{"compound": "intermetallic Ca8Pt2Ga", "space_group": "#12", "method": "r2SCAN meta-GGA", "Re(ε) at 633 nm": -7.8, "Im(ε) at 633 nm": 11}